Simulation summary

Task: estimate the r²SCAN with HSE06 band edges result for Al on Sn's site in KSnO(PO4) (space group Pna21) (site 4a at 0.25 0.75 0.8).
Answer: transition level below conduction band (+1/0) 4.54 eV, transition level above valence band (0/-1) 1.55 eV and transition level below conduction band (0/-1) 3.63 eV

Task: estimate the r²SCAN with HSE06 band edges result for interstitial O in Sr3B6O11F2 (space group P21).
Answer: transition level below conduction band (+2/+1) 7.16 eV, transition level above valence band (+1/0) 1.27 eV, transition level below conduction band (+1/0) 5.97 eV, transition level above valence band (0/-1) 2.21 eV and transition level below conduction band (0/-1) 5.03 eV

Task: estimate the DFT-HSE06 result for the Al_S defect in Mg2Al2S5 (space group P-3m1, #164) (Wyckoff position 2d (1/3, 2/3, 0.39)) (remark: further charges may be stable).
Answer: transition level below conduction band (+3/+1) 1.46 eV, transition level above valence band (+1/-1) 1.85 eV, transition level below conduction band (+1/-1) 1.09 eV, transition level above valence band (-1/-3) 2.43 eV and transition level below conduction band (-1/-3) 0.51 eV

Task: estimate the r²SCAN with HSE06 band edges result for the Cr_Sr defect in Ba2SrO3 (space group Immm, #71).
Answer: transition level below conduction band (+4/+3) 3.29 eV, transition level above valence band (+3/+2) 1.31 eV, transition level below conduction band (+3/+2) 2.23 eV, transition level above valence band (+2/+1) 2.36 eV and transition level below conduction band (+2/+1) 1.18 eV